DFT results

fcc Zr / DFT (r2SCAN) / cell volume: 93.32 Å³ / number of atoms in the cell: 4
Ba2Hg3 in Immm / r²SCAN+rVV10 / unit-cell volume (Z = 2): 332.1 Å³ / volume per atom: 33.21 Å³
WFeBi2 in P4/nmm / r²SCAN+rVV10 / unit-cell volume (80 atoms): 1859 Å³ / volume per atom: 23.24 Å³
YHf2N3 in P-3m1 / r²SCAN+rVV10 / volume of the conventional unit cell: 74.04 Å³ / number of formula units Z: 1 / volume per atom: 12.34 Å³
Sc2GeTe in R-3m, #166 / r²SCAN+rVV10 / unit cell volume (hexagonal axes, 12 atoms): 277.4 Å³
Cu2AgAl3O6 in C2/m / DFT (PBEsol) / volume of the unit cell (24 atoms): 246.2 Å³
Ag2ReBr6 in R-3, #148 / r²SCAN+rVV10 / unit cell volume (hexagonal axes): 723.3 Å³ / number of formula units Z: 3
CsLiCu2Br4 in I222, #23 / DFT (PBEsol) / unit cell volume: 494.2 Å³ / number of formula units Z: 2
α-Al / DFT (LDA) / cell volume (4 atoms): 63.35 Å³ / volume per atom: 15.84 Å³
CaAgBi in Cmc2_1, #36 / MACE-MPA-0 (machine-learned potential) / volume of the unit cell (Z = 4): 321.3 Å³
PdCl2 in R-3 / r²SCAN+rVV10 / conventional cell volume (hexagonal axes, 27 atoms): 694.2 Å³ / volume per atom: 25.71 Å³
CaGa4O7 in C2/c, #15 / DFT (r2SCAN) / cell volume (Z = 4): 649.4 Å³ / volume per atom: 13.53 Å³
MnSnI4 in C2/m, #12 / r²SCAN+U+rVV10 / volume of the conventional unit cell: 451.1 Å³ / number of atoms in the cell: 12 / volume per atom: 37.59 Å³
ScBe2Ge2 in P-3m1, #164 / DFT (r2SCAN) / conventional cell volume: 79.10 Å³ / number of formula units Z: 1
Ta3NbZn4 in I4mm / r²SCAN+D3(BJ)+SOC / unit cell volume: 260.4 Å³ / number of formula units Z: 2
Ni2(BO3)(CO3) in P-1, #2 / DFT (r2SCAN) / unit cell volume: 171.6 Å³ / number of atoms in the cell: 20
La2Al3In in Pmm2 / DFT (r2SCAN) / volume of the conventional unit cell: 152.6 Å³ / number of atoms in the cell: 6 / volume per atom: 25.43 Å³
VNb6In in Pm-3, #200 / SevenNet-0 (machine-learned potential) / volume of the unit cell: 146.3 Å³ / number of atoms in the cell: 8 / volume per atom: 18.29 Å³
Pd2Cd in C2/m, #12 / hybrid DFT (HSE06) / cell volume (12 atoms): 196.9 Å³ / volume per atom: 16.41 Å³
Hg2SnSiAs4 in I-4, #82 / PET-MAD-S 1.6 (machine-learned potential) / cell volume: 420.3 Å³ / number of formula units Z: 2
Mg2BeB2C in P-6m2, #187 / DFT (r2SCAN) / unit cell volume: 57.36 Å³ / number of atoms in the cell: 6 / volume per atom: 9.560 Å³
Sr2SiSe4 in P2_1/m, #11 / r²SCAN+rVV10 / unit-cell volume (Z = 2): 384.9 Å³
W3Mo4 in C2/m / DFT (PBEsol) / conventional cell volume (Z = 2): 217.2 Å³
TiMo6 in R-3m, #166 / hybrid DFT (HSE06) / conventional cell volume (hexagonal axes, 21 atoms): 323.3 Å³ / volume per atom: 15.39 Å³
Ag15BiAl16Se24S8 in P1, #1 / r²SCANh / unit-cell volume: 1526 Å³ / number of formula units Z: 1
CaCdPb in P-62m, #189 / DFT (PBE) / cell volume (9 atoms): 258.2 Å³
Ti3S4 in C2/m, #12 / DFT (r2SCAN) / volume of the conventional unit cell (14 atoms): 240.8 Å³ / volume per atom: 17.20 Å³
Be4W2H12C3O8F4 in Cmc2_1, #36 / r²SCAN+rVV10 / unit-cell volume: 1312 Å³ / number of formula units Z: 4
BiHfSbO6 in P312, #149 / DFT (r2SCAN) / cell volume: 124.6 Å³ / number of formula units Z: 1
hcp Zn in P63/mmc / DFT (r2SCAN) / unit-cell volume: 28.68 Å³ / number of atoms in the cell: 2
Mg3CdSSeTe2 in Cm, #8 / PET-MAD-S 1.6 (machine-learned potential) / cell volume: 468.4 Å³ / number of atoms in the cell: 16
Ta6W3Ru in P2_1/m, #11 / DFT (r2SCAN) / unit cell volume: 335.4 Å³ / number of formula units Z: 2 / volume per atom: 16.77 Å³